Computed values

Compound & Symmetry & System & Method & Median free path of the heat carriers [nm] & Median group speed of heat-conducting phonon modes [km/s] & Median heat-carrier lifetime [ps] \\
\hline
GaAl2Te3 & C2/m & at 600 K & r²SCAN+rVV10 & 27 & 1.6 & 15 \\
CsTlO2 & R-3m & at 300 K & r2SCAN & 7.9 & 2.0 & 4.1 \\
RbSm2CuS4 & Cmcm & at 600 K & r2SCAN & 17 & 2.2 & 7.0 \\
copper(II) tungstate & P-1 & at 300 K & r2SCAN & 39 & 2.6 & 13 \\
NaNbS2 & P6_3/mmc & at 300 K & r2SCAN & 37 & 3.2 & 11 \\
Ca2InRuO6 & P21/c & at 300 K & r2SCAN & 35 & 3.4 & 8.4 \\
Nb4SiTe4 & Pbam & at 600 K & r²SCAN+rVV10 & 59 & 2.1 & 14 \\
CaSc2S4 & Pnma & at 300 K & r2SCAN & 15 & 3.2 & 4.4 \\
Ag2NiRhF8 & P2/m & at 300 K & r²SCAN+U & 3.6 & 2.1 & 1.7 \\
MnIn2Se3S & P1 & at 300 K & r²SCAN+rVV10 & 75 & 1.8 & 36 \\
Sc2C & P-3m1 & at 600 K & r2SCAN & 26 & 4.3 & 5.7 \\
In7S10 & R32 & at 600 K & r²SCAN+rVV10 & 33 & 1.7 & 14 \\
double perovskite Sr2FeSbO6 & P2_1/c & at 300 K & r²SCAN+U & 5.5 & 2.7 & 2.7 \\
ordered Sr0.5Ca0.5GaN & P4mm & at 600 K & r2SCAN & 2.5 & 2.4 & 1.3 \\
Ba4SbAsO & I4mm & at 300 K & r²SCAN+rVV10 & 13 & 1.8 & 6.7 \\
CuV3O8 & P-1 & at 600 K & r2SCAN & 12 & 3.1 & 3.7 \\
GaGeSe & R-3m & at 600 K & r²SCAN+rVV10 & 43 & 2.1 & 20 \\
Sr3CaIr2O9 & P21/c & at 300 K & r2SCAN & 34 & 2.9 & 11 \\
NbVO4 & P2/c & at 600 K & r²SCAN+U & 12 & 3.6 & 3.0 \\
ScSbSe3 & P21/m & at 300 K & r²SCAN+rVV10 & 59 & 2.0 & 28 \\
La3Gd5O12 & I2_12_12_1 & at 300 K & r2SCAN & 110 & 2.7 & 32 \\
MgSnTeO6 & P-31c & at 600 K & r2SCAN & 16 & 3.3 & 4.1 \\
ZnTiTeO6 & P-31c & at 600 K & r2SCAN & 3.4 & 2.9 & 1.2 \\
3R-tungsten disulphide & R3m & at 300 K & r²SCAN+rVV10 & 330 & 3.0 & 67 \\
potassium calcium bromide & Pnma & at 300 K & r²SCAN+rVV10 & 2.5 & 1.5 & 2.2 \\
magnesium orthotellurate & R3 & at 600 K & r2SCAN & 21 & 4.1 & 4.5 \\
Zn8TeSe7 & F-43m & at 300 K & r2SCAN & 160 & 2.1 & 62 \\
Cu2FeSnSe4 & I-42m & at 300 K & r2SCAN & 180 & 2.1 & 85 \\
caesium iodate & Pmn2_1 & at 300 K & r2SCAN & 7.1 & 1.5 & 4.3 \\
CoPtF6 & R-3 & at 300 K & r²SCAN+U & 31 & 2.7 & 10 \\
Ba7Cr(BO3)6 & P-1 & at 600 K & r²SCAN+U & 8.5 & 2.0 & 3.4 \\
SrTa4O11 & P6_322 & at 300 K & r2SCAN & 16 & 2.9 & 4.1 \\